DFT results

Within G0W0@r2SCAN, with spin-orbit coupling where it matters, averaged at 300 K, over all directions, InNaTe2 [No. 140] is found to have a G₀W₀ mean hole effective mass m_h* of 0.579 m0.